We ran LDA on CuRhNi2Al2 (Amm2) and found that its density of states within about 0.2 eV of the Fermi level is 0.486 states/eV per atom.
We ran HISS on CZr6 (#162) and found that its density of states within about 0.2 eV of the Fermi level is 0.462 states/eV per atom, its shear modulus (Hill average) is 71.09 GPa, its Young's modulus (Hill average) is 176.0 GPa, its elastic constant C11 is 208.6 GPa, its elastic constant C12 is 68.66 GPa and its elastic constant C13 is 59.04 GPa.
When CGe3Si2 (#156) (-0.5% isotropic strain within the (10-10) plane) is calculated with SCAN, the density of states within about 0.2 eV of the Fermi level is 0.066 states/eV per atom.
We ran HSE on SnV2 (#139) and found that its density of states within about 0.2 eV of the Fermi level is 0.452 states/eV per atom and its mean Fermi velocity is 4.490 10⁵ m/s.
We ran LDA on PtAgCu6 (P4/mmm) (remark: doubtful) and found that its density of states within about 0.2 eV of the Fermi level is 0.281 states/eV per atom.
When Cd5Sn3 (P4/mmm) (on the lattice of In5Sn3) is calculated with optB88-vdW (remark: doubtful), the density of states within about 0.2 eV of the Fermi level is 0.487 states/eV per atom.
When rock-salt CW (constrained to the TiC lattice) is calculated with LDA, the density of states within about 0.2 eV of the Fermi level is 0.485 states/eV per atom.
We ran LDA on Hg2PoTe (#123) and found that its density of states within about 0.2 eV of the Fermi level is 0.568 states/eV per atom and its mean Fermi velocity is 7.818 10⁵ m/s.
When CNdPRu2 (#63) is calculated with r²SCAN, the density of states within about 0.2 eV of the Fermi level is 0.450 states/eV per atom, the spin polarisation near the Fermi level is 16.32 % and the largest spin moment on one atom is 2.748 μB.
When C3Mo2Nb3Ti (#146) is calculated with GGA-PBEsol, the density of states within about 0.2 eV of the Fermi level is 0.459 states/eV per atom, the shear modulus (Hill average) is 114.3 GPa, the Young's modulus (Hill average) is 295.6 GPa, the elastic constant C11 is 449.9 GPa, the elastic constant C12 is 129.8 GPa and the elastic constant C13 is 136.6 GPa.
We ran MS2 on GaN2SiTa4 (#187) and found that its density of states within about 0.2 eV of the Fermi level is 0.378 states/eV per atom.
When CoIrRhV (#47) (external pressure of 2 GPa) is calculated with WC, the density of states within about 0.2 eV of the Fermi level is 0.621 states/eV per atom and the mean Fermi velocity is 4.099 10⁵ m/s.
We ran rVV10 on Ti2SiPTe2 (P-4m2) (on the lattice of Hf2SiPTe2) and found that its density of states within about 0.2 eV of the Fermi level is 0.354 states/eV per atom.
When ZrPt2Se4Te2 (P-3m1) is calculated with GGA-PBEsol, the density of states within about 0.2 eV of the Fermi level is 0.292 states/eV per atom.
We ran HISS on CrGa2 (#191) and found that its density of states within about 0.2 eV of the Fermi level is 0.276 states/eV per atom, its spin polarisation near the Fermi level is -10.41 % and its largest spin moment on one atom is 4.164 μB.
When Ge3PdPt5 (#38) is calculated with SCAN+rVV10, the density of states within about 0.2 eV of the Fermi level is 0.200 states/eV per atom.
We ran LDA on Cd2PtSSe2 (#164) and found that its density of states within about 0.2 eV of the Fermi level is 0.299 states/eV per atom.
We ran BEEF-vdW on NbPt2Ta (#12) (+1.6% isotropic strain within the (001) plane) and found that its density of states within about 0.2 eV of the Fermi level is 0.907 states/eV per atom, its energy relative to the unstrained cell is 10.64 meV/atom and its mean in-plane stress, positive in tension is 6.278 GPa.
When Heusler Au2InY (#225) is calculated with GGA-PBEsol, the density of states within about 0.2 eV of the Fermi level is 0.413 states/eV per atom, the Drude plasma energy (mean over directions) is 6.271 eV and the resistivity times mean free path, ρλ (mean over directions) is 11.49 10⁻¹⁶ Ω m².
When C4MoSi2W (#156) is calculated with SCAN, the density of states within about 0.2 eV of the Fermi level is 0.414 states/eV per atom.
We ran rev-vdW-DF2 on GeSSc2 (#166) and found that its density of states within about 0.2 eV of the Fermi level is 0.326 states/eV per atom and its mean Fermi velocity is 4.314 10⁵ m/s.
We ran r²SCAN on the (110) surface of Cu2F6La (#12) (11.1 Å slab) and found that its density of states within about 0.2 eV of the Fermi level is 0.431 states/eV per atom, its spin polarisation near the Fermi level is -100 % and its largest spin moment on one atom is 0.452 μB.
When the (100) surface of Fe4Ir5V4 (#87) (4.7 Å slab) is calculated with r²SCAN (remark: doubtful), the density of states within about 0.2 eV of the Fermi level is 0.597 states/eV per atom, the spin polarisation near the Fermi level is -12.07 % and the largest spin moment on one atom is 3.174 μB.
When Co4HfNbSi4 (Cmmm) (+0.8% uniaxial strain along [100]) is calculated with v2-sregTM, the density of states within about 0.2 eV of the Fermi level is 0.454 states/eV per atom.